With HSE06 hybrid DFT, we obtain for rubidium rhenium iodide (Rb<sub>2</sub>ReI<sub>6</sub>) (Fm-3m, No. 225) (remark: not the ground state) a magnetic moment per formula unit of 3.00 μB.